DFT results

AuCd2InSe4 (Cm) was studied in PBEsol, where its unit cell volume (16 atoms) equals 439.8 Å³.

SiS (Pmma) was studied in r²SCAN, where its unit cell volume (4 atoms) equals 100.8 Å³.

Within r²SCAN, Ca2SeTe (R3m) is found to have a unit cell volume (hexagonal axes) of 356.0 Å³ and a number of formula units Z of 3.

Within PBE, half-Heusler TiPtGe (F-43m) is found to have a unit cell volume (12 atoms) of 214.7 Å³.

VCr2InB4 (Pmmm) was studied in MS1, where its unit cell volume (Z = 1) equals 76.60 Å³.

AuCoO2 (R-3m) was studied in HISS, where its unit cell volume (hexagonal axes, Z = 3) equals 129.7 Å³ and its volume per atom equals 10.81 Å³.

Within PBE, SnGe2Se2Te (P3m1) is found to have a unit cell volume (6 atoms) of 159.5 Å³.

AlSb (F-43m) was studied in r²SCAN, where its unit cell volume equals 235.7 Å³, its number of atoms in the cell equals 8 and its volume per atom equals 29.47 Å³.

NbBr4 (C2/m) was studied in LDA, where its unit cell volume equals 521.4 Å³ and its number of atoms in the cell equals 20.

La3As2Te (Immm) was studied in HISS, where its unit cell volume equals 370.7 Å³ and its number of formula units Z equals 2.

InSb (P4/nmm) was studied in PBE+D3(BJ), where its unit cell volume (Z = 2) equals 110.3 Å³.

Within r²SCAN, Sc4As3S (Cmmm) is found to have a unit cell volume (16 atoms) of 317.3 Å³.